Computed values

| compound | symmetry | functional | remark | result |
|---|---|---|---|---|
| SrCaAg4S4 | C2/m | PET-OMAD-S+D3(BJ) (machine-learned potential) | - | unit cell volume (20 atoms) 392.6 Å³ |
| pyrochlore Nd2Hf2O7 | - | r2SCAN | - | unit cell volume (88 atoms) 1213 Å³ |
| LuV2O6 | P-1 | r2SCAN+U | - | conventional cell volume (Z = 2) 210.4 Å³; volume per atom 11.69 Å³ |
| L12 MnZn3 | Pm-3m | SevenNet-l3i5 (machine-learned potential) | not the ground state | unit cell volume (Z = 1) 55.97 Å³ |
| Zr2NiRu | Pmc2_1 | HSE06 | - | unit cell volume (8 atoms) 137.0 Å³; volume per atom 17.13 Å³ |
| Ba3GaN3 | P6_3/m | r2SCAN+rVV10 | - | cell volume 314.0 Å³; number of formula units Z 2; volume per atom 22.43 Å³ |
| TlCrSn2Se6 | Cmcm | r2SCAN+rVV10 | - | volume of the conventional unit cell (40 atoms) 1156 Å³; volume per atom 28.91 Å³ |
| CoNiCu3 | Imm2 | PBEsol | - | unit cell volume 109.3 Å³; number of atoms in the cell 10 |